First-principles data

crystal & space group & method & result \\
\hline
AlIn2N3 & I4/mmm & MACE-MPA-0 (machine-learned potential) & unit-cell volume 139.8 Å³; number of atoms in the cell 12 \\
Sn2Cd3SeTe4 & R-3m & rVV10 & unit-cell volume (hexagonal axes, 30 atoms) 895.8 Å³; volume per atom 29.86 Å³ \\